tetragonal CaFeIrSi₂ in No. 119 | r2SCAN | field gradient Vzz (Ca) -1.95 ×10²¹ V/m² | field gradient's asymmetry (Ca) 0.19 | quadrupole coupling size (Ca) 1.92 MHz | highest NQR line (Ca) 0.410 MHz | field gradient Vzz (Fe) 2.01 ×10²¹ V/m² | field gradient's asymmetry (Fe) 0.40
P21/c Ca3WO6(10-1) on R-3m NaInS2(10-14) | r²SCAN+rVV10 with HSE06 band edges | valence offset (film less substrate) -1.34 eV | conduction offset (film less substrate) 0.48 eV
rock-salt NiO(100) deposited on rhombohedral GeTe(112̄0) | r²SCAN+rVV10 with HSE06 band edges | valence offset (film less substrate) -1.19 eV | conduction offset (film less substrate) 2.74 eV
K2Na2VMo3O12 in Fmmm | r2SCAN | net moment 0.03 μB/atom
tetragonal MoO₂(101)/monoclinic B₄C(010) | r²SCAN+rVV10 (remark: this method failed a lab check: work of separation) | work of separation 2.90 J/m²
monoclinic NbSn₂PtS₈ in No. 10, nanosheet, layer number N = 1 | r²SCAN+D3(BJ)+SOC | cleavage energy 0.33 J/m2
monoclinic Al₂Se₅ in No. 12, electron transport | HSE06+SOC | highest power factor over relaxation time (300 K) 11 ×10¹⁰ W/(m K² s) | highest power factor over relaxation time (600 K) 27 ×10¹⁰ W/(m K² s) | highest power factor over relaxation time (900 K) 37 ×10¹⁰ W/(m K² s)
monoclinic Al₄SiO₈ in No. 4 | r2SCAN | volume 10.8 Å³/atom
tetragonal Fr₂PbCl₄ in No. 139 | r²SCAN+rVV10 | electron density of states mass 0.89 m_e | effective density of conduction states at 300 K 2.1e+19 per cm³ | distance to the next conduction band 0.00 eV | hole mass 0.37 m_e | hole density of states mass 1.1 m_e | effective density of valence states at 300 K 2.7e+19 per cm³
monoclinic Ti₂VO₅(001) in No. 15 | r2SCAN | surface energy 1.36 J/m2
palmierite-type Ba₃V₂O₈(011̄2) deposited on orthorhombic AlInN₂(100) [wurtzite (11-20)] | r²SCAN+rVV10 with HSE06 band edges | valence offset (film less substrate) -2.28 eV | conduction offset (film less substrate) 0.55 eV
monoclinic Zr₅Ti₇O₂₄ in No. 7, arsenic incorporated on the titanium sublattice | the study of a defect in HSE06 (with r²SCAN's lattice and size correction) | defect's donor level by HSE06, below the conduction-band bottom 1.30 eV | defect's acceptor level by HSE06, above the valence-band top 3.57 eV | defect's deepest level by HSE06, from the nearer band edge 1.30 eV
orthorhombic GaGe₂Si₂As in No. 19 | r²SCANh | energy of formation -0.08 eV/atom
orthorhombic MnPd₈Sn₂ in No. 71 | r2SCAN | electrons per atom (filled shells, Mn 3d) 5.4 | band centre from the Fermi level (filled shells, Mn 3d) -3.05 eV | electrons per atom (filled shells, Pd 4d) 9.4 | band centre from the Fermi level (filled shells, Pd 4d) -2.78 eV | electrons per atom (filled shells, Sn 5s) 1.3 | band centre from the Fermi level (filled shells, Sn 5s) -8.10 eV
tetragonal CaHg₄F₁₀ in No. 87 | r2SCAN | field gradient Vzz (Ca) 0.00 ×10²¹ V/m²
monoclinic CoFeTe₄ in No. 10 | HSE06 | calculated band gap 0.00 eV
Ag2Ga2SeS3 in C2 | HSE06 | calculated least direct gap 2.03 eV | calculated band gap with spin-orbit coupling 2.02 eV
monoclinic CaYAuTe₃ in No. 11 | r²SCAN+rVV10 and r²SCAN | strongest infrared line 159 cm-1 | strongest infrared line's intensity 517 km/mol | total infrared intensity 1517 km/mol | highest polar longitudinal frequency 201 cm-1
tetragonal In₂Se₂S in No. 141 | HSE06 | calculated band gap 1.45 eV
monoclinic Bi₂WO₄(TeO₃)₂ in No. 15 | r²SCAN+rVV10 shifted to the HSE06 gap | onset of direct absorption at 1 per μm 4.03 eV | calculated onset above band gap 0.11 eV | onset of direct absorption at 10 per μm 4.28 eV | direct absorption at 589 nm 0.00 per μm | efficiency of an ideal solar cell 0.5 μm thick by direct absorption 0.0 %
orthorhombic BaPd₂PSb in No. 69, selenium incorporated on the phosphorus sublattice, substituted fraction x = 1/6 | r²SCAN-L (remark: doubtful: it includes the strain energy of another functional's geometry) | substitution energy -0.48 eV
rhombohedral CaGe₃Br₈ in No. 166 | r²SCAN+rVV10 | mean Bader charge (Ca) 1.54 e | mean Bader charge (Ge) 1.00 e | mean Bader charge (Br) -0.57 e
trigonal YCl₃ in No. 163 | r²SCAN+SOC | valence spin splitting 0.00 meV | valence spin splitting coefficient α 0.00 eV Å | conduction spin splitting 0.00 meV | conduction spin splitting coefficient α 0.00 eV Å
monoclinic CuCr(PO₄)₂ in No. 11 | r²SCAN+U (remark: may be too low, without LO-TO splitting) | highest phonon frequency 1134 cm-1